Simulation summary

## D023 HfAl3 (space group I4/mmm)
r²SCAN, harmonic results
ratio of the lowest phonon gap's upper edge to its lower (1 if there is no gap) by r2SCAN: 1
zero-point energy by r2SCAN: 43.3 meV per atom
vibrational entropy at 298 K by r2SCAN: 102.0 J/(mol K)

## Hf2ZrIrN (space group Cmcm)
r²SCAN, harmonic results
ratio of the lowest phonon gap's upper edge to its lower (1 if there is no gap) by r2SCAN: 1.07
zero-point energy by r2SCAN: 37.9 meV per atom
vibrational entropy at 298 K by r2SCAN: 157.5 J/(mol K)

## Li3Pt4Ge (space group Im-3m)
r²SCAN, harmonic results
ratio of the lowest phonon gap's upper edge to its lower (1 if there is no gap) by r2SCAN: 1.28
zero-point energy by r2SCAN: 44.2 meV per atom
vibrational entropy at 298 K by r2SCAN: 240.0 J/(mol K)

## NiAs-type MnAs
r²SCAN, harmonic results
ratio of the lowest phonon gap's upper edge to its lower (1 if there is no gap) by r2SCAN: 1
zero-point energy by r2SCAN: 30.2 meV per atom
vibrational entropy at 298 K by r2SCAN: 66.8 J/(mol K)
observed: standard entropy 60 J/(mol K) (hexagonal, 298 K)